Computed values

[GAM] (11-20) rhombohedral SrIrNiZn surface (space group R3m, #160), 8.4 Å thick film: density of states within about 0.2 eV of the Fermi level = 0.770 states/eV per atom
[rVV10] tetragonal CeIrAl4Ga2 (space group P4/mmm, #123), same cell size and shape as CeIrAl4Si2 (remark: doubtful: a missing or small moment may come from starting with too little spin, or none): density of states within about 0.2 eV of the Fermi level = 0.797 states/eV per atom
[TPSS] AlB2-type tantalum diboride, uniaxially strained by -1.5% along [0001]: density of states within about 0.2 eV of the Fermi level = 0.324 states/eV per atom, mean Fermi velocity = 8.907 10⁵ m/s
[BEEF-vdW] rhombohedral In3Se4 (space group R-3m, #166), 4 GPa: density of states within about 0.2 eV of the Fermi level = 0.174 states/eV per atom
[AM05] orthorhombic TaW2Ga (space group Ama2, #40), same cell size and shape as TaW2Sn: density of states within about 0.2 eV of the Fermi level = 0.450 states/eV per atom
[r²SCAN] orthorhombic Ti3NbMn4 (space group Pmmm, #47), +2.25% shear, axes [010] and [100]: density of states within about 0.2 eV of the Fermi level = 0.954 states/eV per atom, energy relative to the unstrained cell = 1.124 meV/atom, shear stress = 1.244 GPa
[vdW-DF-C09] tetragonal LaIrPdSb2 (space group P4/nmm, #129): density of states within about 0.2 eV of the Fermi level = 0.409 states/eV per atom
[r²SCAN] C15b Laves phase CaMgNi4: density of states within about 0.2 eV of the Fermi level = 1.039 states/eV per atom
[GGA-PBEsol] tetragonal AgGa2Ge (space group P4/mmm, #123), same cell size and shape as MgGa2Ge: density of states within about 0.2 eV of the Fermi level = 0.361 states/eV per atom, Drude plasma energy (mean over directions) = 9.154 eV, Drude plasma energy (in the basal plane) = 9.018 eV, Drude plasma energy (along c) = 9.422 eV, resistivity times mean free path, ρλ (mean over directions) = 8.078 10⁻¹⁶ Ω m², resistivity times mean free path, ρλ (in the basal plane) = 8.359 10⁻¹⁶ Ω m²
[HSEsol] cubic Sc4GeTe3 (space group Pm-3m, #221), (001)-plane biaxial strain: +2%: density of states within about 0.2 eV of the Fermi level = 0.314 states/eV per atom
[HSE] GeSn3 (space group Pmmn): density of states within about 0.2 eV of the Fermi level = 0.020 states/eV per atom
[GGA-PBEsol] CaLaN4 (space group C2): density of states within about 0.2 eV of the Fermi level = 0.474 states/eV per atom, shear modulus (Hill average) = 37.12 GPa, Young's modulus (Hill average) = 97.16 GPa, Drude plasma energy (mean over directions) = 4.886 eV, resistivity times mean free path, ρλ (mean over directions) = 11.40 10⁻¹⁶ Ω m², Poisson's ratio (Hill average) = 0.309
[GGA-PBEsol] ZrPtAg (space group I4mm): density of states within about 0.2 eV of the Fermi level = 0.406 states/eV per atom, mean Fermi velocity = 5.043 10⁵ m/s, shear modulus (Hill average) = 60.79 GPa, Young's modulus (Hill average) = 162.3 GPa, elastic constant C11 = 211.7 GPa, elastic constant C12 = 168.1 GPa
[GGA-PBEsol] tetragonal EuLi4P3 (space group P4/mmm, #123): density of states within about 0.2 eV of the Fermi level = 0.490 states/eV per atom, spin polarisation near the Fermi level = 43.98 %, shear modulus (Hill average) = 38.57 GPa, Young's modulus (Hill average) = 91.12 GPa, elastic constant C11 = 104.5 GPa, elastic constant C12 = 28.09 GPa
[DFT-LDA] tetragonal Au5NiP (space group P4/mmm, #123): density of states within about 0.2 eV of the Fermi level = 0.575 states/eV per atom
[GGA-PBEsol] L12 Ni3Fe: density of states within about 0.2 eV of the Fermi level = 0.742 states/eV per atom, mean Fermi velocity = 2.972 10⁵ m/s, spin polarisation near the Fermi level = -57.50 %, shear modulus (Hill average) = 109.2 GPa, Young's modulus (Hill average) = 281.9 GPa, elastic constant C11 = 317.3 GPa; vs experiment: C11 246 GPa (298 K)